Computed values

Within DFT-r2SCAN, monoclinic Ga8Cu2Ir (C2/m, No. 12) is found to have a free-carrier plasma frequency of 5.68 eV, an RMS Fermi velocity of 8.42 ×10⁵ m/s, a λ × ρ_0 of 13.6 ×10⁻¹⁶ Ω m², an ω_p,min of 3.75 eV, a largest principal value of ω_p of 6.70 eV and a resistivity scaling figure of merit ρλ for the best axis of 10.1 ×10⁻¹⁶ Ω m².
Within DFT-r2SCAN, Ba2Au4SnGe3 (P-4m2) is found to have a free-carrier plasma frequency of 4.63 eV, an RMS Fermi velocity of 7.02 ×10⁵ m/s, a λ × ρ_0 of 16.6 ×10⁻¹⁶ Ω m², an ω_p,min of 3.48 eV, a largest principal value of ω_p of 5.11 eV and a resistivity scaling figure of merit ρλ for the best axis of 13.4 ×10⁻¹⁶ Ω m².
TiVCr (I4mm) was studied in DFT-r2SCAN, where its free-carrier plasma frequency equals 4.02 eV, its RMS Fermi velocity equals 3.15 ×10⁵ m/s, its λ × ρ_0 equals 10.1 ×10⁻¹⁶ Ω m², its ω_p,min equals 2.87 eV, its largest principal value of ω_p equals 4.49 eV and its resistivity scaling figure of merit ρλ for the best axis equals 7.86 ×10⁻¹⁶ Ω m².
SrPd2Zn3 (Cmcm) was studied in DFT-r2SCAN, where its free-carrier plasma frequency equals 3.79 eV, its RMS Fermi velocity equals 5.15 ×10⁵ m/s, its λ × ρ_0 equals 19.7 ×10⁻¹⁶ Ω m², its ω_p,min equals 2.50 eV, its largest principal value of ω_p equals 4.77 eV and its resistivity scaling figure of merit ρλ for the best axis equals 13.0 ×10⁻¹⁶ Ω m².
Within DFT-r2SCAN, orthorhombic Al2BaSi2 (Pnma, No. 62) is found to have a free-carrier plasma frequency of 0.98 eV, an RMS Fermi velocity of 3.56 ×10⁵ m/s, a λ × ρ_0 of 192 ×10⁻¹⁶ Ω m², an ω_p,min of 0.58 eV, a largest principal value of ω_p of 1.32 eV and a resistivity scaling figure of merit ρλ for the best axis of 113 ×10⁻¹⁶ Ω m².
Within r2SCAN+rVV10, monoclinic Tl2CsTeSe (P2_1/m, No. 11) is found to have a free-carrier plasma frequency of 2.30 eV, an RMS Fermi velocity of 7.09 ×10⁵ m/s, a λ × ρ_0 of 66.0 ×10⁻¹⁶ Ω m², an ω_p,min of 0.34 eV, a largest principal value of ω_p of 3.91 eV and a resistivity scaling figure of merit ρλ for the best axis of 22.9 ×10⁻¹⁶ Ω m².
orthorhombic Pt2EuLa (Amm2, No. 38) was studied in DFT-r2SCAN, where its free-carrier plasma frequency equals 3.84 eV, its RMS Fermi velocity equals 4.47 ×10⁵ m/s, its λ × ρ_0 equals 16.4 ×10⁻¹⁶ Ω m², its ω_p,min equals 3.50 eV, its largest principal value of ω_p equals 4.01 eV and its resistivity scaling figure of merit ρλ for the best axis equals 14.7 ×10⁻¹⁶ Ω m².
Within DFT-r2SCAN, tetragonal ordered Hf1.5Zr0.5Au (P4mm, No. 99) is found to have a free-carrier plasma frequency of 3.64 eV, an RMS Fermi velocity of 5.55 ×10⁵ m/s, a λ × ρ_0 of 22.1 ×10⁻¹⁶ Ω m², an ω_p,min of 3.05 eV, a largest principal value of ω_p of 3.91 eV and a resistivity scaling figure of merit ρλ for the best axis of 19.1 ×10⁻¹⁶ Ω m².
cubic SnIrMg (F-43m, No. 216) was studied in DFT-r2SCAN, where its free-carrier plasma frequency equals 6.70 eV, its RMS Fermi velocity equals 8.39 ×10⁵ m/s and its λ × ρ_0 equals 9.84 ×10⁻¹⁶ Ω m².
tetragonal InPt9Zr2 (P4/mmm, No. 123) was studied in DFT-r2SCAN, where its free-carrier plasma frequency equals 2.78 eV, its RMS Fermi velocity equals 3.75 ×10⁵ m/s, its λ × ρ_0 equals 26.6 ×10⁻¹⁶ Ω m², its ω_p,min equals 2.48 eV, its largest principal value of ω_p equals 2.92 eV and its resistivity scaling figure of merit ρλ for the best axis equals 24.6 ×10⁻¹⁶ Ω m².
tetragonal PbPd2Dy2 (P4/mbm, No. 127) was studied in DFT-r2SCAN, where its free-carrier plasma frequency equals 4.36 eV, its RMS Fermi velocity equals 5.68 ×10⁵ m/s, its λ × ρ_0 equals 16.0 ×10⁻¹⁶ Ω m², its ω_p,min equals 3.70 eV, its largest principal value of ω_p equals 5.45 eV and its resistivity scaling figure of merit ρλ for the best axis equals 12.2 ×10⁻¹⁶ Ω m².
Within DFT-r2SCAN, monoclinic Ga2Au4Na (P2_1/c, No. 14) is found to have a free-carrier plasma frequency of 3.73 eV, an RMS Fermi velocity of 6.86 ×10⁵ m/s, a λ × ρ_0 of 25.5 ×10⁻¹⁶ Ω m², an ω_p,min of 3.28 eV, a largest principal value of ω_p of 4.11 eV and a resistivity scaling figure of merit ρλ for the best axis of 21.5 ×10⁻¹⁶ Ω m².
orthorhombic FeNb2B2 (Cmmm, No. 65) was studied in DFT-r2SCAN, where its free-carrier plasma frequency equals 3.28 eV, its RMS Fermi velocity equals 3.80 ×10⁵ m/s, its λ × ρ_0 equals 20.4 ×10⁻¹⁶ Ω m², its ω_p,min equals 2.94 eV, its largest principal value of ω_p equals 3.49 eV and its resistivity scaling figure of merit ρλ for the best axis equals 17.2 ×10⁻¹⁶ Ω m².
Within r2SCAN+rVV10, monoclinic ordered Y3IrTe1.5Se0.5 (C2/m, No. 12) is found to have a free-carrier plasma frequency of 1.60 eV, an RMS Fermi velocity of 2.99 ×10⁵ m/s, a λ × ρ_0 of 63.2 ×10⁻¹⁶ Ω m², an ω_p,min of 1.34 eV, a largest principal value of ω_p of 1.82 eV and a resistivity scaling figure of merit ρλ for the best axis of 48.9 ×10⁻¹⁶ Ω m².
NiRh4CuGa2 (P4/mmm) was studied in DFT-r2SCAN, where its free-carrier plasma frequency equals 4.68 eV, its RMS Fermi velocity equals 4.90 ×10⁵ m/s, its λ × ρ_0 equals 12.9 ×10⁻¹⁶ Ω m², its ω_p,min equals 4.47 eV, its largest principal value of ω_p equals 4.78 eV and its resistivity scaling figure of merit ρλ for the best axis equals 12.2 ×10⁻¹⁶ Ω m².
Within DFT-r2SCAN, orthorhombic Ga5CuCo6 (Immm, No. 71) is found to have a free-carrier plasma frequency of 2.92 eV, an RMS Fermi velocity of 3.16 ×10⁵ m/s, a λ × ρ_0 of 19.7 ×10⁻¹⁶ Ω m², an ω_p,min of 2.33 eV, a largest principal value of ω_p of 3.73 eV and a resistivity scaling figure of merit ρλ for the best axis of 12.6 ×10⁻¹⁶ Ω m².